Simulation summary

crystal; space group; system; functional; result
monoclinic silver hexafluorogermanate; P2₁/c; -; HSE06; theoretical band gap 3.97 eV
trigonal BiMgInBr₆; P-31c; -; r²SCAN+rVV10; "principal EFG component V_zz at the Br site -18.3 ×10²¹ V/m²; electric field gradient asymmetry η at the bromine nucleus 0.88; abs(C_Q) for Br 137 MHz; frequency of the uppermost Br NQR line 76.7 MHz"
rhombohedral Rh₃Pd₂; R-3m; -; r2SCAN; DOS at the Fermi level 1.31 per eV per atom
MgGeP2; I-42d; holes; r²SCAN + SOC; maximum PF/τ at 300 K with a Seebeck coefficient of at least 100 μV/K in magnitude 11 ×10¹⁰ W/(m K² s)